PET-OMAD-S (machine-learned potential) gives Ga3Sb2As (No. 2) a cell volume (Z = 2) of 321.1 Å³ and a volume per atom of 26.76 Å³.
r2SCAN meta-GGA gives ordered Hf0.25Ti0.75S2 (No. 12) a cell volume of 475.6 Å³ and a number of atoms in the cell of 24.
r2SCAN meta-GGA predicts that LiTiRhGe (No. 216) has a cell volume (16 atoms) of 218.0 Å³ and a volume per atom of 13.62 Å³.
r2SCAN meta-GGA gives AgCoTiS4 (No. 74) a cell volume (28 atoms) of 507.4 Å³.
DFT (PBEsol) predicts that Ru8Ga (No. 139) has a cell volume of 243.0 Å³ and a number of atoms in the cell of 18.
HSE06 hybrid DFT predicts that BaLi2O2 (No. 141) has a cell volume (20 atoms) of 314.6 Å³.
SevenNet-l3i5 (machine-learned potential) predicts that Sn3Si5 (No. 6) has a cell volume of 206.9 Å³ and a number of formula units Z of 1.
DFT (PBEsol) predicts that NbIrCo2 (No. 123) has a cell volume (Z = 1) of 50.68 Å³.
vdW-DF2 gives RbAgC2 (No. 123) a cell volume of 112.1 Å³ and a number of atoms in the cell of 4.
r2SCAN+D3(BJ) gives C8H19AlCl2N2 (No. 4) (remark: doubtful: the cell isn't fully relaxed) a cell volume (64 atoms) of 602.6 Å³ and a volume per atom of 9.416 Å³.
DFT (PBEsol) predicts that InTiNbN4 (No. 46) has a cell volume (28 atoms) of 340.5 Å³.
r2SCAN meta-GGA gives Pt5GaBi (P4/mmm) a cell volume (Z = 1) of 119.5 Å³.
DFT (PBEsol) gives ZnIrP2 (No. 160) a cell volume (hexagonal axes) of 223.0 Å³ and a number of atoms in the cell of 12.
DFT (PBEsol) predicts that In2BiP (P-4m2) has a cell volume of 124.6 Å³ and a number of formula units Z of 1.
revTPSS predicts that CaCdAl4 (No. 216) has a cell volume (24 atoms) of 483.0 Å³.
r2SCAN meta-GGA gives MgAu5Zn (No. 123) a cell volume of 123.8 Å³ and a number of atoms in the cell of 7.